Calculated properties

Calculations on the point defect Baᵢ in hexagonal BaTiO₃ (P6₃/mmc) with r²SCAN with HSE06 band edges (remark: The perfect crystal gains by a distortion that a defect or a carrier set off in another calculation, so it is probably unstable at 0 K, and these numbers are for the undistorted form) yield a zero phonon line (hole capture at charge +1) of 3.03 eV, a relaxation energy (hole capture at charge +1) of 0.85 eV, a mean phonon energy (hole capture at charge +1) of 75 meV, a lower bound on the Huang Rhys factor (hole capture at charge +1) of 11.3, a classical barrier to nonradiative capture (hole capture at charge +1) of 1.41 eV and an emission peak if radiative (hole capture at charge +1) of 2.18 eV.